Simulation summary

Q: What does PBEsol give for LaAgAu3 (space group Imm2)?
A: The volume of the unit cell (10 atoms) is 209.4 Å³.

Task: estimate the SevenNet-l3i5 (machine-learned potential) result for Cu2InAlTe4 (space group I-4).
Answer: volume of the conventional unit cell 472.8 Å³ and number of formula units Z 2

Q: What does r2SCAN+rVV10 give for RbHgAlF6 (space group P312)?
A: The volume of the conventional unit cell is 153.8 Å³ and the number of atoms in the cell is 9.

Task: estimate the rev-vdW-DF2 result for Cl (space group I4/mmm).
Answer: cell volume V (2 atoms) 44.98 Å³